r2SCAN gives TiNiSi-type ScRuSi (101) a surface energy γ of 1.53 J/m².